[r2SCAN] tetragonal Ba9Al4 (space group I4/m): unit-cell volume (Z = 2) = 1140 Å³